HgTe [#216], +2% uniaxial deformation along [111] by HSE06 hybrid DFT => calculated band-gap energy 0.00 eV [experiment: unstrained HgTe (F-43m): band gap 0.0 eV (300 K)]
BiScIrO6 [#19] by r2SCAN+rVV10 => calculated band-gap energy 0.00 eV
TcPt3O6 [Cmmm], -1.5% biaxial strain in the (010) plane by HSE06 hybrid DFT => calculated band-gap energy 0.00 eV
RbV3O8 [#11] by HSE06 hybrid DFT => calculated band-gap energy 3.46 eV
Zn2NiMn3O8 [C2/m] by HSE06 hybrid DFT => calculated band-gap energy 1.40 eV
H2HgF4 [#12] by SCAN0 => calculated band-gap energy 5.62 eV
Ag2V3SeS6 [#38] by HSE06 hybrid DFT => calculated band-gap energy 0.86 eV
Sc2C3N6 [#167], external pressure of 2.5 GPa by M06-HF => calculated band-gap energy 10.63 eV
AgP2 [#14] by GW (G0W0 from r2SCAN) => calculated band-gap energy 1.14 eV
CsIn2PuI6 [P1] by HSE06 hybrid DFT => calculated band-gap energy 1.87 eV
Ca2CdZn3Te6 [#156] by r2SCAN meta-GGA => calculated band-gap energy 1.61 eV
Tl2SeSO5 [#1], cell parameters taken from Cs2SeSO5 by HSE06 hybrid DFT => calculated band-gap energy 4.52 eV
NdYBr3 [#12] by HSE06 hybrid DFT (remark: 4f levels left out) => calculated band-gap energy 1.05 eV
CsPS3 [#71] by MS2 => calculated band-gap energy 2.46 eV
α-Rh2O3, based on the r2SCAN crystal structure by DD-RSH-CAM with spin-orbit coupling => calculated band-gap energy 2.59 eV [experiment: optical gap 1.22 eV (corundum, 298 K, indirect, reflectance)]
LiLa3Mg2Ag3As6 [#146] by r2SCAN meta-GGA => calculated band-gap energy 0.00 eV
Ag8Hg3HfSn3TcTe8Se8 [#5] by HSE06 hybrid DFT => calculated band-gap energy 0.56 eV
Ca2ZnFeSi4O12 [#5] by HSE06 hybrid DFT => calculated band-gap energy 3.54 eV
NiCuAl3, (11-20)-oriented film, thickness ≈ 8 Å by DFT (PBEsol) => calculated band-gap energy 0.00 eV
YMn2SiP [#107] by HSE06 hybrid DFT => calculated band-gap energy 0.00 eV
Ca2Ti3O8 [#12] by GW (G0W0 from r2SCAN) => calculated band-gap energy 4.96 eV
FeGaAl [#107] by DFT (PBEsol) => calculated band-gap energy 0.00 eV
PbP2O6 [#12] by evGW0@r2SCAN => calculated band-gap energy 6.46 eV
LaFe2AlO6 [Imm2] by r2SCAN meta-GGA => calculated band-gap energy 0.40 eV
Ba2MgFe2B2P4O18 [#1] by r2SCAN+U => calculated band-gap energy 3.19 eV
Sc2O3 [#38] by DD-r2SCANH => calculated band-gap energy 6.69 eV [experiment: Sc2O3 (bixbyite, Ia-3): band gap 6.3 eV]
Rb3Pa2UAs6 [#12] by HSE06 hybrid DFT => calculated band-gap energy 1.12 eV
Ti2VS2Se4 [#156] by HSE06+D3(BJ) => calculated band-gap energy 0.00 eV
NaLiIrCl6 [#163] by r2SCAN meta-GGA => calculated band-gap energy 0.00 eV
Ba3PbMgUO9 [P4/nmm] by HSE06 hybrid DFT => calculated band-gap energy 2.07 eV
Ti3SnO8 [#3] by DFT-LDA => calculated band-gap energy 2.21 eV
Tl2AgI3 [#148] by HSE06 hybrid DFT => calculated band-gap energy 3.08 eV